Computed values

Zn₃Hg₂S₅ [No. 160]
functional: DFT (PBEsol)
min. optical phonon freq. at Γ (imag. as negative): 22.56 cm^-1

Li₂Na₂Cs₄TeSe₃ [No. 42], under an applied pressure of 6 GPa
functional: PET-OMat-S (machine-learned potential)
min. optical phonon freq. at Γ (imag. as negative): 52.17 cm^-1

CsFeF6 [R-3m]
functional: DFT (r2SCAN)
min. optical phonon freq. at Γ (imag. as negative): -37.46 cm^-1

Zn₃NiAl₄ [No. 123]
functional: SevenNet-l3i5 (machine-learned potential)
min. optical phonon freq. at Γ (imag. as negative): 21.73 cm^-1